- CdHgZn3Se5 [Imm2, orthorhombic]: PET-MAD-S 1.6 (machine-learned potential) cell volume V (20 atoms) 503.7 Å³
- NaGa3Te5 [P1]: HSEsol cell volume V (9 atoms) 286.4 Å³
- yttrium vanadate (YVO4) [I41/amd, tetragonal]: MACE-MPA-0 (machine-learned potential) cell volume V (24 atoms) 334.7 Å³
- Sc5AlN6 [P31m, trigonal]: LDA cell volume V (12 atoms) 147.8 Å³
- RaPbTeO6 [P312, trigonal]: PET-MAD-S 1.6 (machine-learned potential) cell volume V 155.1 Å³, number of atoms in the cell 9
- Ni2Zn3Sn2 [P63/mmc, hexagonal]: r2SCAN cell volume V 223.9 Å³, number of atoms in the cell 14
- Mg15HgTa8N24 [P1, triclinic]: r2SCANh cell volume V (48 atoms) 637.4 Å³, volume per atom 13.28 Å³
- AgAlO2 [P63/mmc]: SCAN cell volume V (Z = 2) 88.18 Å³
- Hf2Ti2CN3 [P-3m1, trigonal]: r2SCAN+rVV10 cell volume V 85.99 Å³, number of formula units Z 1
- CdGaAsO [P1, triclinic]: r2SCAN+rVV10 cell volume V 587.2 Å³, number of atoms in the cell 32
- InGaZnO4 [R3m]: MACE-MPA-0+D3(BJ) (machine-learned potential) cell volume V (hexagonal axes, 21 atoms) 251.7 Å³
- GeTa5N4 [P-6m2, hexagonal]: r2SCAN cell volume V 119.1 Å³, number of atoms in the cell 10
- BiScTe3 [R3m, rhombohedral]: HSE06+D3 cell volume V (hexagonal axes, Z = 3) 470.2 Å³, volume per atom 31.35 Å³
- Nb5Se4 [I4/m]: r2SCAN cell volume V (18 atoms) 340.9 Å³
- Na3SeO4F [I4/mcm, tetragonal]: LDA cell volume V 437.2 Å³, number of atoms in the cell 36
- Zn2GeSiAs4 [P2221, orthorhombic]: HSE06 cell volume V 355.4 Å³, number of atoms in the cell 16